DFT results

[r²SCAN] Sc3Np(BO3)4 (C2): distance to the convex hull = 0.0 meV/atom, crystal binding energy relative to isolated atoms = 7.00 eV per atom, ρ = 4.57 g/cm3, formation energy E_f calculated with spin–orbit coupling (SOC) = -3.217 eV per atom
[r²SCAN+U+rVV10] alpha-CoI2 (P-3m1): distance to the convex hull = 0.0 meV/atom, ρ = 5.53 g/cm3, formation energy E_f calculated with spin–orbit coupling (SOC) = -0.260 eV per atom [experiment: density = 5.584 g/cm³ (α), formation enthalpy = -88.7 kJ/mol (298 K)]
[r²SCAN] Cu2CdGeSe4 (Pmn21): distance to the convex hull = 6 meV/atom, crystal binding energy relative to isolated atoms = 3.27 eV per atom, ρ = 5.64 g/cm3 [experiment: density = 5.686 g/cm³ (wurtz-stannite, 300 K, X-ray)]
[r²SCAN] NdGdS3 (Cmcm) (remark: 4f levels left out): distance to the convex hull = 13 meV/atom, ρ = 5.43 g/cm3, total magnetization excluding the 4f moments of neodymium = 7 μB per formula unit
[r²SCAN+U] In3MoO7 (P2_1): distance to the convex hull = 81 meV/atom, ρ = 6.87 g/cm3
[r²SCAN] BiNbO4 (C2/c): distance to the convex hull = 18 meV/atom, crystal binding energy relative to isolated atoms = 5.63 eV per atom, ρ = 7.69 g/cm3, formation energy E_f calculated with spin–orbit coupling (SOC) = -2.193 eV per atom [experiment: BiNbO4 (phase not stated): density = 7.297 g/cm³ (from XRD lattice parameters)]
[r²SCAN+U] CsLaCuF6 (Imma): distance to the convex hull = 72 meV/atom, ρ = 4.72 g/cm3
[r²SCAN+U] CsMn4O8 (C2/m): distance to the convex hull = 15 meV/atom, ρ = 3.79 g/cm3
[r²SCAN] TbHoN2 (R-3m) (remark: 4f levels left out): distance to the convex hull = 3 meV/atom, ρ = 10 g/cm3
[r²SCAN+rVV10] NiC6N2H4Br2 (Pmc2_1): distance to the convex hull = 246 meV/atom, crystal binding energy relative to isolated atoms = 4.95 eV per atom, ρ = 2.58 g/cm3
[r²SCAN+rVV10] BaTmAgSe3 (Cmcm) (remark: 4f levels left out): distance to the convex hull = 0.0 meV/atom, ρ = 6.90 g/cm3
[r²SCAN+rVV10] GdBiCuO4 (I4mm): distance to the convex hull = 26 meV/atom, crystal binding energy relative to isolated atoms = 5.25 eV per atom, ρ = 8.80 g/cm3, formation energy E_f calculated with spin–orbit coupling (SOC) = -1.989 eV per atom
[r²SCAN+rVV10] C16H18N2O3S (P-1): distance to the convex hull = 193 meV/atom, crystal binding energy relative to isolated atoms = 4.85 eV per atom, ρ = 1.45 g/cm3
[r²SCAN] SrZrN2 (I-42d): distance to the convex hull = 79 meV/atom, crystal binding energy relative to isolated atoms = 5.75 eV per atom, ρ = 4.82 g/cm3
[r²SCAN] Ac2ZnPtO6 (P21/c): distance to the convex hull = 0.0 meV/atom, crystal binding energy relative to isolated atoms = 5.58 eV per atom, ρ = 10.24 g/cm3, formation energy E_f calculated with spin–orbit coupling (SOC) = -2.458 eV per atom
[r²SCAN+rVV10] Cu2MoTe4 (I-42m): distance to the convex hull = 53 meV/atom, crystal binding energy relative to isolated atoms = 3.59 eV per atom, ρ = 6.31 g/cm3, formation energy E_f calculated with spin–orbit coupling (SOC) = -0.113 eV per atom
[r²SCAN+rVV10] HgIF (P21/m): distance to the convex hull = 16 meV/atom, crystal binding energy relative to isolated atoms = 2.01 eV per atom, ρ = 7.51 g/cm3, formation energy E_f calculated with spin–orbit coupling (SOC) = -0.968 eV per atom
[r²SCAN+rVV10] Cs4HI2Br (P2/m): distance to the convex hull = 61 meV/atom, crystal binding energy relative to isolated atoms = 2.66 eV per atom, ρ = 3.73 g/cm3, formation energy E_f calculated with spin–orbit coupling (SOC) = -1.423 eV per atom
[r²SCAN+rVV10] KTl2InBr6 (R-3): distance to the convex hull = 32 meV/atom, crystal binding energy relative to isolated atoms = 2.88 eV per atom, ρ = 4.98 g/cm3, formation energy E_f calculated with spin–orbit coupling (SOC) = -1.129 eV per atom
[r²SCAN] La2GeTaN5 (Cmc21): distance to the convex hull = 74 meV/atom, crystal binding energy relative to isolated atoms = 6.04 eV per atom, ρ = 8.02 g/cm3, formation energy E_f calculated with spin–orbit coupling (SOC) = -1.190 eV per atom
[r²SCAN+U+rVV10] K3Mn2Cl9 (C2/c): distance to the convex hull = 35 meV/atom, ρ = 2.53 g/cm3
[r²SCAN] Cs2RbSrF5 (Immm): distance to the convex hull = 74 meV/atom, crystal binding energy relative to isolated atoms = 4.17 eV per atom, ρ = 4.02 g/cm3
[r²SCAN+U] PaWO4 (I-4m2): distance to the convex hull = 219 meV/atom, ρ = 8.61 g/cm3
[r²SCAN+U] CaCu3Cr2Sb2O12 (Pn-3): distance to the convex hull = 12 meV/atom, ρ = 6.17 g/cm3, formation energy E_f calculated with spin–orbit coupling (SOC) = -1.808 eV per atom
[r²SCAN+rVV10] C16H12Cd3N2O16 (P-1): distance to the convex hull = 140 meV/atom, crystal binding energy relative to isolated atoms = 5.09 eV per atom, ρ = 2.79 g/cm3
[r²SCAN+rVV10] C12H16Cl2N4O5 (P-1): distance to the convex hull = 156 meV/atom, crystal binding energy relative to isolated atoms = 4.72 eV per atom, ρ = 1.64 g/cm3
[r²SCAN+rVV10] CsAsCl6 (C2/c): distance to the convex hull = 0.0 meV/atom, crystal binding energy relative to isolated atoms = 2.62 eV per atom, ρ = 3.19 g/cm3
[r²SCAN] CaNbO3 (P-1): distance to the convex hull = 98 meV/atom, crystal binding energy relative to isolated atoms = 6.43 eV per atom, ρ = 4.61 g/cm3
[r²SCAN+rVV10] NOClF4 (I4cm): distance to the convex hull = 0.0 meV/atom, crystal binding energy relative to isolated atoms = 2.46 eV per atom, ρ = 2.46 g/cm3
[r²SCAN] Ca8Zn2Sn (Imm2): distance to the convex hull = 38 meV/atom, crystal binding energy relative to isolated atoms = 2.34 eV per atom, ρ = 2.69 g/cm3, formation energy E_f calculated with spin–orbit coupling (SOC) = -0.264 eV per atom
[r²SCAN] Zr2ON2 (P1): distance to the convex hull = 0.0 meV/atom, crystal binding energy relative to isolated atoms = 7.16 eV per atom, ρ = 5.76 g/cm3
[r²SCAN] Cu2MgSiSe2S2 (Fmm2): distance to the convex hull = 25 meV/atom, crystal binding energy relative to isolated atoms = 3.88 eV per atom, ρ = 4.13 g/cm3